{"formula": "rhombohedral Pu2Zn17", "sg": "R-3m, No. 166", "xc": "r2SCAN", "Pu 6d contribution to N(EF) in states per eV per Pu atom": 0.54, "Pu 5f contribution to N(EF) in states per eV per Pu atom": 1.86, "Zn 3d contribution to N(EF) in states per eV per Zn atom": 0.006}
{"formula": "monoclinic Ba5RhPd", "sg": "C2/c, No. 15", "xc": "r2SCAN", "Ba 5d contribution to N(EF) in states per eV per Ba atom": 0.65, "Rh 4d contribution to N(EF) in states per eV per Rh atom": 0.12, "Pd 4d contribution to N(EF) in states per eV per Pd atom": 0.042}
{"formula": "tetragonal CaCu4Ga8", "sg": "I4/mmm, No. 139", "xc": "r2SCAN", "Ca 3d contribution to N(EF) in states per eV per Ca atom": 0.22, "Cu 3d contribution to N(EF) in states per eV per Cu atom": 0.091, "Ga 4s contribution to N(EF) in states per eV per Ga atom": 0.095, "Ga 4p contribution to N(EF) in states per eV per Ga atom": 0.21}
{"formula": "orthorhombic ScAu6Zn6", "sg": "Immm, No. 71", "xc": "r2SCAN", "Sc 3d contribution to N(EF) in states per eV per Sc atom": 1.07, "Au 5d contribution to N(EF) in states per eV per Au atom": 0.067, "Zn 3d contribution to N(EF) in states per eV per Zn atom": 0.007}
{"formula": "monoclinic Sr2Ag3In", "sg": "Cm, No. 8", "xc": "r2SCAN", "Sr 4d contribution to N(EF) in states per eV per Sr atom": 0.64, "Ag 4d contribution to N(EF) in states per eV per Ag atom": 0.044, "In 5s contribution to N(EF) in states per eV per In atom": 0.042, "In 5p contribution to N(EF) in states per eV per In atom": 1.44}
{"formula": "orthorhombic Gd2Rh5B4", "sg": "Fmmm, No. 69", "xc": "r2SCAN", "Gd 5d contribution to N(EF) in states per eV per Gd atom": 0.54, "Gd 4f contribution to N(EF) in states per eV per Gd atom": 0.029, "Rh 4d contribution to N(EF) in states per eV per Rh atom": 0.22, "B 2p contribution to N(EF) in states per eV per B atom": 0.14}
{"formula": "Zr2Zn2Ga", "sg": "C2/m", "xc": "r2SCAN", "Zr 4d contribution to N(EF) in states per eV per Zr atom": 0.83, "Zn 3d contribution to N(EF) in states per eV per Zn atom": 0.018, "Ga 4s contribution to N(EF) in states per eV per Ga atom": 0.009, "Ga 4p contribution to N(EF) in states per eV per Ga atom": 0.14}
{"formula": "tetragonal Ir4InB4", "sg": "P42/n, No. 86", "xc": "r2SCAN", "Ir 5d contribution to N(EF) in states per eV per Ir atom": 0.27, "In 5s contribution to N(EF) in states per eV per In atom": 0.070, "In 5p contribution to N(EF) in states per eV per In atom": 0.10, "B 2p contribution to N(EF) in states per eV per B atom": 0.069}
{"formula": "cubic Sc4CoGa12", "sg": "Im-3m, No. 229", "xc": "r2SCAN", "Sc 3d contribution to N(EF) in states per eV per Sc atom": 0.37, "Co 3d contribution to N(EF) in states per eV per Co atom": 0.47, "Ga 4s contribution to N(EF) in states per eV per Ga atom": 0.042, "Ga 4p contribution to N(EF) in states per eV per Ga atom": 0.14}
{"formula": "Eu3GaP3", "sg": "Cmce", "xc": "r2SCAN+rVV10", "Eu 5d contribution to N(EF) in states per eV per Eu atom": 0.14, "Eu 4f contribution to N(EF) in states per eV per Eu atom": 0.67, "Ga 4s contribution to N(EF) in states per eV per Ga atom": 0.020, "Ga 4p contribution to N(EF) in states per eV per Ga atom": 0.023, "P 3p contribution to N(EF) in states per eV per P atom": 0.094}
{"formula": "orthorhombic Cu5Ge2", "sg": "Cmcm, No. 63", "xc": "r2SCAN", "Cu 3d contribution to N(EF) in states per eV per Cu atom": 0.12, "Ge 4s contribution to N(EF) in states per eV per Ge atom": 0.064, "Ge 4p contribution to N(EF) in states per eV per Ge atom": 0.55}
{"formula": "cubic Nb6IrAu", "sg": "Pm-3, No. 200", "xc": "r2SCAN", "Nb 4d contribution to N(EF) in states per eV per Nb atom": 0.88, "Ir 5d contribution to N(EF) in states per eV per Ir atom": 0.37, "Au 5d contribution to N(EF) in states per eV per Au atom": 0.26}
{"formula": "Sc4Cu2AgGa", "sg": "R-3m", "xc": "r2SCAN", "Sc 3d contribution to N(EF) in states per eV per Sc atom": 0.88, "Cu 3d contribution to N(EF) in states per eV per Cu atom": 0.14, "Ag 4d contribution to N(EF) in states per eV per Ag atom": 0.052, "Ga 4s contribution to N(EF) in states per eV per Ga atom": 0.016, "Ga 4p contribution to N(EF) in states per eV per Ga atom": 0.37}
{"formula": "tetragonal MgIr2Ga2", "sg": "P4/mbm, No. 127", "xc": "r2SCAN", "Ir 5d contribution to N(EF) in states per eV per Ir atom": 0.29, "Ga 4s contribution to N(EF) in states per eV per Ga atom": 0.015, "Ga 4p contribution to N(EF) in states per eV per Ga atom": 0.15}
{"formula": "tetragonal Ca2PdZn4Ge3", "sg": "P-4m2, No. 115", "xc": "r2SCAN", "Ca 3d contribution to N(EF) in states per eV per Ca atom": 0.36, "Pd 4d contribution to N(EF) in states per eV per Pd atom": 0.18, "Zn 3d contribution to N(EF) in states per eV per Zn atom": 0.011, "Ge 4s contribution to N(EF) in states per eV per Ge atom": 0.018, "Ge 4p contribution to N(EF) in states per eV per Ge atom": 0.30}
{"formula": "monoclinic Sr2Ag2Al", "sg": "C2/m, No. 12", "xc": "r2SCAN", "Sr 4d contribution to N(EF) in states per eV per Sr atom": 0.65, "Ag 4d contribution to N(EF) in states per eV per Ag atom": 0.044, "Al 3p contribution to N(EF) in states per eV per Al atom": 0.87}
{"formula": "orthorhombic Y3Bi2Te", "sg": "Immm, No. 71", "xc": "r2SCAN+rVV10", "Y 4d contribution to N(EF) in states per eV per Y atom": 0.52, "Bi 6s contribution to N(EF) in states per eV per Bi atom": 0.003, "Bi 6p contribution to N(EF) in states per eV per Bi atom": 0.087, "Te 5s contribution to N(EF) in states per eV per Te atom": 0.003, "Te 5p contribution to N(EF) in states per eV per Te atom": 0.054}
{"formula": "ScZr3In4", "sg": "P4/mmm", "xc": "r2SCAN", "Sc 3d contribution to N(EF) in states per eV per Sc atom": 0.82, "Zr 4d contribution to N(EF) in states per eV per Zr atom": 0.89, "In 5s contribution to N(EF) in states per eV per In atom": 0.026, "In 5p contribution to N(EF) in states per eV per In atom": 0.17}
{"formula": "tetragonal Sc2CrRu5B2", "sg": "P4/mbm, No. 127", "xc": "r2SCAN", "Sc 3d contribution to N(EF) in states per eV per Sc atom": 0.30, "Cr 3d contribution to N(EF) in states per eV per Cr atom": 0.64, "Ru 4d contribution to N(EF) in states per eV per Ru atom": 0.77, "B 2p contribution to N(EF) in states per eV per B atom": 0.19}
{"formula": "tetragonal ZrTe4", "sg": "P4/mcc, No. 124", "xc": "r2SCAN+rVV10", "Zr 4d contribution to N(EF) in states per eV per Zr atom": 0.55, "Te 5s contribution to N(EF) in states per eV per Te atom": 0.007, "Te 5p contribution to N(EF) in states per eV per Te atom": 0.15}
{"formula": "tetragonal Sr2Ni3CuAs4", "sg": "P-4m2, No. 115", "xc": "r2SCAN", "Sr 4d contribution to N(EF) in states per eV per Sr atom": 0.23, "Ni 3d contribution to N(EF) in states per eV per Ni atom": 0.64, "Cu 3d contribution to N(EF) in states per eV per Cu atom": 0.15, "As 4s contribution to N(EF) in states per eV per As atom": 0.037, "As 4p contribution to N(EF) in states per eV per As atom": 0.37}
{"formula": "orthorhombic Nb5Ru6Sn", "sg": "Immm, No. 71", "xc": "r2SCAN", "Nb 4d contribution to N(EF) in states per eV per Nb atom": 0.92, "Ru 4d contribution to N(EF) in states per eV per Ru atom": 0.70, "Sn 5s contribution to N(EF) in states per eV per Sn atom": 0.066, "Sn 5p contribution to N(EF) in states per eV per Sn atom": 0.34}
{"formula": "Zr2Ir2Ga", "sg": "C2/c", "xc": "r2SCAN", "Zr 4d contribution to N(EF) in states per eV per Zr atom": 0.90, "Ir 5d contribution to N(EF) in states per eV per Ir atom": 0.37, "Ga 4s contribution to N(EF) in states per eV per Ga atom": 0.037, "Ga 4p contribution to N(EF) in states per eV per Ga atom": 0.43}
{"formula": "monoclinic CsCuCrTe2Se", "sg": "P21/m, No. 11", "xc": "r2SCAN+rVV10", "Cu 3d contribution to N(EF) in states per eV per Cu atom": 0.25, "Cr 3d contribution to N(EF) in states per eV per Cr atom": 0.21, "Te 5s contribution to N(EF) in states per eV per Te atom": 0.007, "Te 5p contribution to N(EF) in states per eV per Te atom": 0.38, "Se 4p contribution to N(EF) in states per eV per Se atom": 0.26}
{"formula": "rutile PtO2", "xc": "r2SCAN", "Pt 5d contribution to N(EF) in states per eV per Pt atom": 0.46, "O 2p contribution to N(EF) in states per eV per O atom": 0.13}
{"formula": "trigonal Ca3Au4In2Ga2", "sg": "P-3m1, No. 164", "xc": "r2SCAN", "Ca 3d contribution to N(EF) in states per eV per Ca atom": 0.38, "Au 5d contribution to N(EF) in states per eV per Au atom": 0.088, "In 5s contribution to N(EF) in states per eV per In atom": 0.063, "In 5p contribution to N(EF) in states per eV per In atom": 0.51, "Ga 4s contribution to N(EF) in states per eV per Ga atom": 0.037, "Ga 4p contribution to N(EF) in states per eV per Ga atom": 0.91}
{"formula": "K2TlCdBr6", "sg": "P21/c", "xc": "r2SCAN+rVV10", "Tl 6s contribution to N(EF) in states per eV per Tl atom": 1.33, "Tl 6p contribution to N(EF) in states per eV per Tl atom": 0.014, "Cd 4d contribution to N(EF) in states per eV per Cd atom": 0.024, "Br 4p contribution to N(EF) in states per eV per Br atom": 0.37}
{"formula": "tetragonal MoNi2Pd", "sg": "P4/mmm, No. 123", "xc": "r2SCAN", "Mo 4d contribution to N(EF) in states per eV per Mo atom": 0.82, "Ni 3d contribution to N(EF) in states per eV per Ni atom": 1.02, "Pd 4d contribution to N(EF) in states per eV per Pd atom": 0.55}
{"formula": "monoclinic MgPt6Al5", "sg": "C2/m, No. 12", "xc": "r2SCAN", "Pt 5d contribution to N(EF) in states per eV per Pt atom": 0.21, "Al 3p contribution to N(EF) in states per eV per Al atom": 0.24}
{"formula": "tetragonal Pd9Al2Sn", "sg": "P4/mmm, No. 123", "xc": "r2SCAN", "Pd 4d contribution to N(EF) in states per eV per Pd atom": 0.72, "Al 3p contribution to N(EF) in states per eV per Al atom": 0.16, "Sn 5s contribution to N(EF) in states per eV per Sn atom": 0.14, "Sn 5p contribution to N(EF) in states per eV per Sn atom": 0.25}
{"formula": "Zr6Co2Sn", "sg": "Immm", "xc": "r2SCAN", "Zr 4d contribution to N(EF) in states per eV per Zr atom": 1.06, "Co 3d contribution to N(EF) in states per eV per Co atom": 0.68, "Sn 5s contribution to N(EF) in states per eV per Sn atom": 0.017, "Sn 5p contribution to N(EF) in states per eV per Sn atom": 0.24}
{"formula": "cubic Hf3Ni", "sg": "Pm-3n, No. 223", "xc": "r2SCAN", "Hf 5d contribution to N(EF) in states per eV per Hf atom": 1.30, "Ni 3d contribution to N(EF) in states per eV per Ni atom": 0.48}